* Sc₂Te₂Se (space group R-3m, #166), elements: metals: r²SCAN (remark: another defect is cheaper) lowest antisite pair formation energy 5.80 eV
* (H₃O)₄HfOsF₁₂ (space group P-1, #2): r2SCAN+rVV10 modulus of rigidity 10 GPa, modulus of elasticity 24 GPa
* filled skutterudite ThPt₄Ge₁₂: r²SCAN free-carrier plasma energy without interband screening 3.50 eV, lowest plasmon excitation energy 17.37 eV, opaque-surface solar absorptance α_sol 42 %, fraction of daylight transmitted by a 10-nm-thick film 20 %, avg. Im ε_inter for λ from 800 to 2500 nm 40
* BeGaAlSe₄ (space group I-4, #82), evaluated at temperature T = 300 K: r²SCAN phonon thermal conductivity along the a axis 13 W/(m·K), κL along b 13 W/(m·K), c-axis lattice thermal conductivity 13 W/(m·K)
* Na₃Co(NO₂)₆ (space group R-3, #148): r2SCAN+U shifted to the HSE06 gap ordinary index no at 589 nm (E ⊥ c) 1.78, c-axis refractive index at 589 nm 2.06; vs measured: Na3Co(NO2)6 (phase not stated): refractive index 1.787
* a-HfO₂, point defect Ptᵢ, site-averaged, EF at VBM, μ_Pt from fcc Pt: r²SCAN (remark: the same calculation in HSE06 failed its lab check; a learned potential made the glass) formation energy E^f[X^q] at q = +4 -1.88 eV, formation energy E^f[X^q] at q = +3 -1.30 eV, formation energy E^f[X^q] at q = +2 -0.80 eV, formation energy E^f[X^q] at q = +1 1.23 eV, formation energy E^f[X^q] at q = 0 2.70 eV, formation energy E^f[X^q] at q = -1 6.43 eV
* BaPtGe₂ (space group Cmcm, #63): r²SCAN nearest-neighbour Pt–Ge distance 2.58 Å, nearest-neighbour Ba–Ge distance 3.32 Å
* Ti₂ZnGe₃ (space group Amm2, #38), +1% (100) biaxial strain: r²SCAN theoretical energy gap 0.00 eV
* Hf5O2 (space group C2/c): r²SCAN occupation n_5d per Hf atom 2.8, normalized first moment of the occupied Hf 5d projected density of states about EF -2.13 eV, occupation n_2p per O atom 4.8, normalized first moment of the occupied O 2p projected density of states about EF -7.56 eV
* Hf₆NiAl₂ (space group P-62m, #189): r²SCAN width of the spectral range with hyperbolic behavior 0.00 eV, chroma C* 1, perceptual lightness L* 78, a* (+ red, − green) -1, CIELAB yellow-blue coordinate b* 0.0, plasma energy (minimum over polarisation directions) 1.91 eV
* Zr2Al3 (space group P4/m): HSE06 density of states within about 0.2 eV of the Fermi energy 0.422 states/eV per atom
* Y₄Ni₂In₅ (space group P2/m, #10): r²SCAN occupation n_5p per In atom 2.1, normalized first moment of the occupied In 5p projected density of states about EF -2.35 eV
* Ba₂CdS₃ (space group Pnma, #62): HSE06 theoretical minimum direct band gap 3.16 eV, theoretical electronic band gap Eg with SOC included 3.14 eV
* TaW₅Rh₂ (space group P-4m2, #115): OFR2 (remark: doubtful: it includes the strain energy of another functional's geometry) enthalpy of formation 0.02 eV atom⁻¹
* Mg₈RhBi₂ (space group C2/m, #12): r²SCAN Drude plasma frequency 3.70 eV, rms Fermi velocity ⟨v_F²⟩^(1/2) 6.57 ×10⁵ m/s, ρ·λ 24.9 ×10⁻¹⁶ Ω m², smallest principal plasma frequency 2.06 eV, Drude plasma energy (maximum over directions) 4.41 eV, ρλ product along the best axis 18.4 ×10⁻¹⁶ Ω m²
* ZrCuP (space group P-6m2, #187): r²SCAN electric field gradient Vzz at Zr 1.11 ×10²¹ V/m², ηQ(Zr) 0.00, absolute value of the nuclear quadrupole coupling constant of zirconium 4.74 MHz, highest nuclear quadrupole resonance frequency of zirconium 1.42 MHz, electric field gradient Vzz at Cu -2.21 ×10²¹ V/m², ηQ(Cu) 0.00